{"formula": "SrGaTeO5", "sg": "C2/c", "xc": "r²SCAN", "remark": "has imaginary modes; without LO-TO splitting", "maximum zone-center phonon frequency (no LO-TO splitting) [cm-1]": 703}
{"formula": "La2Se3", "sg": "R-3c, no. 167", "xc": "GGA-PBEsol", "remark": "without LO-TO splitting", "maximum zone-center phonon frequency (no LO-TO splitting) [cm-1]": 176}